Simulation summary

## Mg2NbN3 (C2/c), N vacancy, site 8f at 0.16 0.43 0.07
r2SCAN with HSE06 band edges results
remark: further charges may be stable
emission width at 300 K (electron capture at charge +2): 0.47 eV

## β-ZnP2 (#14), substitutional Se on the P site (Se_P), site 4e at 0.38 0.57 0.72
r2SCAN with HSE06 band edges results
emission width at 300 K (electron capture at charge +1): 0.27 eV

## SrGa2Ge2O8 (#14), substitutional Li on the Sr site (Li_Sr)
r2SCAN with HSE06 band edges results
emission width at 300 K (electron capture at charge 0): 0.70 eV

## ScGeSbO6 (#102), substitutional Si on the Sb site (Si_Sb)
r2SCAN with HSE06 band edges results
remark: further charges may be stable
emission width at 300 K (electron capture at charge 0): 0.72 eV

## SiO2 (C2221), Al on Si's site
r2SCAN with HSE06 band edges results
remark: further charges may be stable
emission width at 300 K (electron capture at charge 0): 0.87 eV

## rhombohedral YOF (#166), W at an interstitial site (W_i)
DD-RSH-CAM results
remark: further charges may be stable
emission width at 300 K (electron capture at charge +3): 0.64 eV

## rutile (TiO2), C at an interstitial site (C_i)
hybrid DFT (HSE06) results
emission width at 300 K (hole capture at charge +3): 0.72 eV

## ordered Mg0.5Hg0.25Zn0.25Se (#121), vacancy on the Zn sublattice (V_Zn)
r2SCAN+rVV10 with HSE06 band edges results
remark: further charges may be stable
emission width at 300 K (electron capture at charge -1): 0.39 eV

## CaCuN (#131), vacancy on the N sublattice (V_N)
r2SCAN with HSE06 band edges results
emission width at 300 K (hole capture at charge 0): 0.25 eV